First-principles data

Calculations on ScCaRbN2 (P-4m2, tetragonal) with MACE-MPA-0 (machine-learned potential) yield a unit cell volume of 119.6 Å³ and a number of atoms in the cell of 5. With PBEsol+D3(BJ), we obtain for Be2CaCS (P3m1, trigonal) a unit-cell volume of 60.87 Å³ and a number of atoms in the cell of 5. With DFT-PBEsol, we obtain for rock-salt YAs (Fm-3m) a unit cell volume (8 atoms) of 191.3 Å³. With DFT-r2SCAN, we obtain for La2Ge2S (R-3m) a conventional cell volume (hexagonal axes, 15 atoms) of 372.5 Å³ and a volume per atom of 24.84 Å³. Calculations on LuNa3F6 (P2_1/c, monoclinic) with DFT-r2SCAN yield a volume of the conventional unit cell of 497.6 Å³, a number of formula units Z of 4 and a volume per atom of 12.44 Å³. With DFT-r2SCAN, we obtain for Pt3RhHf3 (R-3, rhombohedral) a conventional cell volume (hexagonal axes) of 734.6 Å³ and a number of atoms in the cell of 42. With rev-vdW-DF2, we obtain for Ge4S2SeTe (Pm, monoclinic) a volume of the unit cell of 189.4 Å³ and a number of formula units Z of 1. With DFT (LDA), we obtain for tricopper phosphide (Cu3P) (P6_322, hexagonal) a unit cell volume of 106.0 Å³, a number of formula units Z of 2 and a volume per atom of 13.24 Å³. With DFT-r2SCAN, we obtain for PdAg3YO4 (C2/m, monoclinic) a volume of the unit cell (36 atoms) of 548.6 Å³ and a volume per atom of 15.24 Å³. Calculations on AlTiSc2O6 (P4/mmm, tetragonal) with DFT-PBE yield a volume of the unit cell of 105.9 Å³ and a number of formula units Z of 1. Calculations on Mo3Ni2Na2O12 (Pna2_1, orthorhombic) with r2SCAN+U yield a cell volume of 1010 Å³ and a number of atoms in the cell of 76. With DFT-PBEsol, we obtain for Zr3Ag (Pm-3m) a unit-cell volume (Z = 1) of 81.99 Å³. With DFT-r2SCAN, we obtain for Ta6Ba3Si4O26 (P-62m, hexagonal) a conventional cell volume (39 atoms) of 546.8 Å³ and a volume per atom of 14.02 Å³. Calculations on CrIn2Tl2Cl6 (C2/m, monoclinic) with r2SCAN+U+rVV10 yield a unit-cell volume (Z = 2) of 665.1 Å³. Calculations on manganese monoboride (MnB) (I4_1/amd, tetragonal) with DFT-PBEsol yield a unit cell volume of 128.3 Å³ and a number of atoms in the cell of 16. Calculations on CrIn2BiS6 (P2_1/m, monoclinic) with r2SCAN+rVV10 yield a unit-cell volume (Z = 2) of 467.6 Å³.